Simulation summary

tetragonal ZrAl2Ga [P4/mmm] by DFT (r2SCAN) -> volume of the conventional unit cell (4 atoms) 67.78 Å³
CoAs [P63/mmc] by MACE-MPA-0 (machine-learned potential) -> volume of the conventional unit cell 55.46 Å³, number of atoms in the cell 4
monoclinic In3Se2S2 [C2/m] by r²SCAN+rVV10 -> volume of the conventional unit cell 388.2 Å³, number of formula units Z 2
rhombohedral GeSn3O8 [R3m] by MACE-MPA-0 (machine-learned potential) -> volume of the conventional unit cell (hexagonal axes) 995.9 Å³, number of formula units Z 3
rhombohedral AgSb2TeS3 [R-3m] by r²SCAN+rVV10 -> volume of the conventional unit cell (hexagonal axes) 1078 Å³, number of formula units Z 6
monoclinic Ag2Au8In [C2/m] by DFT (r2SCAN) -> volume of the conventional unit cell 411.6 Å³, number of atoms in the cell 22, volume per atom 18.71 Å³
body-centered cubic tantalum metal by PET-MAD-S 1.6 (machine-learned potential) -> volume of the conventional unit cell 36.26 Å³, number of atoms in the cell 2
orthorhombic Ge2N2O [Cmc2_1] by hybrid DFT (HSE06) -> volume of the conventional unit cell (20 atoms) 277.9 Å³
tetragonal Sc10Ag8TlCd [I4/mmm] by DFT (r2SCAN) -> volume of the conventional unit cell (40 atoms) 818.7 Å³
hexagonal CdGeSe2 [P-6m2] by r²SCAN+rVV10 -> volume of the conventional unit cell 246.0 Å³, number of formula units Z 2
rhombohedral La4Co2Cu [R-3m] by DFT (PBEsol) -> volume of the conventional unit cell (hexagonal axes, Z = 3) 493.8 Å³
Cu5Al [P-62m] by DFT (r2SCAN) -> volume of the conventional unit cell (Z = 1) 70.74 Å³
zinc-blende boron nitride by PBE+D3(BJ) -> volume of the conventional unit cell 47.13 Å³, number of formula units Z 4
monoclinic silver(II,III) oxide [P2_1/c] by CHGNet 0.3.0 (machine-learned potential) -> volume of the conventional unit cell (Z = 2) 194.9 Å³
Cu3Ir4Sn2 [P-3m1] by hybrid DFT (HSE06) -> volume of the conventional unit cell 131.6 Å³, number of formula units Z 1
Mn2PdZn [P4/mmm] by DFT (PBE) -> volume of the conventional unit cell 58.31 Å³, number of formula units Z 1, volume per atom 14.58 Å³
monoclinic Hf4AgCu [C2/m] by DFT (PBEsol) -> volume of the conventional unit cell (12 atoms) 229.2 Å³
trigonal Cu6BrCl5 [P31m] by PET-OMAD-S (machine-learned potential) -> volume of the conventional unit cell 228.0 Å³, number of formula units Z 1, volume per atom 19.00 Å³
tetragonal Na2SrUF8 [I-4m2] by r²SCAN+U -> volume of the conventional unit cell 347.5 Å³, number of formula units Z 2
orthorhombic PdGe3O8 [Cmmm] by hybrid DFT (HSE06) -> volume of the conventional unit cell (Z = 2) 229.2 Å³
triclinic Zn2HgS3 [P1] by rVV10 -> volume of the conventional unit cell 246.5 Å³, number of formula units Z 2
orthorhombic ScNi2Pt2Au [Imm2] by hybrid DFT (HSE06) -> volume of the conventional unit cell 179.1 Å³, number of atoms in the cell 12, volume per atom 14.92 Å³
orthorhombic Pt3Zn3Sn2 [Pmm2] by DFT (PBEsol) -> volume of the conventional unit cell (Z = 1) 134.7 Å³, volume per atom 16.84 Å³
Ba2NiIrGa6 [R-3m] by DFT (r2SCAN) -> volume of the conventional unit cell (hexagonal axes, Z = 3) 645.6 Å³